First-principles data

| Crystal | Symmetry | Theory | Result |
|---|---|---|---|
| MgHf3N4 | Pm-3m, #221 | r²SCAN | volume of the conventional unit cell 90.24 Å³; number of atoms in the cell 8; volume per atom 11.28 Å³ |
| CaSnGe2Se4 | P-4m2, #115 | r2SCAN+rVV10 | cell volume 198.6 Å³; number of formula units Z 1 |
| Ba2VO2F5 | P-1 | r²SCAN | volume of the conventional unit cell 319.8 Å³; number of atoms in the cell 20 |
| AgCu2Ga | F-43m, #216 | MACE-MPA-0 (machine-learned potential) | unit cell volume (16 atoms) 231.1 Å³; volume per atom 14.45 Å³ |
| ordered Mg0.25Hg0.5Zn0.25O | Cm, #8 | MACE-MPA-0 (machine-learned potential) | volume of the conventional unit cell (16 atoms) 240.9 Å³ |
| Bi3SbS6 | P2_1/m, #11 | r2SCAN+D4 | unit cell volume (Z = 2) 502.6 Å³; volume per atom 25.13 Å³ |
| ordered Sc0.5Al0.5N | P-4m2, #115 | r²SCAN | cell volume (4 atoms) 49.44 Å³ |
| BiSb3TeS5 | Pm, #6 | PBEsol | unit cell volume 515.0 Å³; number of atoms in the cell 20 |
| ordered Sn0.25Ge0.375Si0.375 | Pm, #6 | LDA | unit-cell volume 192.7 Å³; number of atoms in the cell 8; volume per atom 24.08 Å³ |
| L12 Fe3Ni | - | SevenNet-0 (machine-learned potential) | unit cell volume (4 atoms) 46.37 Å³ |
| Ca3InO | Pm-3m | SevenNet-0 (machine-learned potential) | cell volume V (Z = 1) 115.4 Å³ |
| Hg2ZnSeTe2 | Imm2, #44 | PBEsol | unit cell volume (12 atoms) 362.1 Å³ |
| rocksalt CeN | - | PBE | unit-cell volume 128.9 Å³; number of formula units Z 4; volume per atom 16.11 Å³ |
| TiGe | P-6m2, #187 | MS-B86bl | unit cell volume (Z = 4) 173.4 Å³ |
| TaW4Mo | P-3m1 | HSE06 | unit cell volume 96.14 Å³; number of formula units Z 1; volume per atom 16.02 Å³ |
| Cd2Hg2ZnSe3S2 | Cm | MACE-MPA-0 (machine-learned potential) | volume of the conventional unit cell 549.2 Å³; number of formula units Z 2; volume per atom 27.46 Å³ |
| MgCdZn3Se5 | R3m, #160 | PBE | unit cell volume (hexagonal axes) 761.4 Å³; number of formula units Z 3 |
| Y2BiO2 | I4/mmm, #139 | r²SCAN | unit cell volume 201.9 Å³; number of formula units Z 2 |
| Li4MnCo3O8 | R-3m, #166 | PET-OMat-S (machine-learned potential) | volume of the conventional unit cell (hexagonal axes) 403.3 Å³; number of formula units Z 3; volume per atom 8.403 Å³ |
| MgScGa | P63/mmc | r2SCAN+SOC | conventional cell volume (Z = 2) 115.1 Å³; volume per atom 19.18 Å³ |
| Zn2HgO3 | C2/m, #12 | PBEsol | unit cell volume 276.5 Å³; number of formula units Z 4 |
| InAl2P3 | Cmc2_1, #36 | MACE-MPA-0 (machine-learned potential) | conventional cell volume (Z = 4) 542.1 Å³; volume per atom 22.59 Å³ |
| Sr2(O2)(OH)2 | C2/m, #12 | r2SCAN+rVV10 | cell volume (Z = 2) 205.6 Å³ |
| Nb5Te4 | I4/m, #87 | PBEsol | unit-cell volume (Z = 2) 382.4 Å³; volume per atom 21.25 Å³ |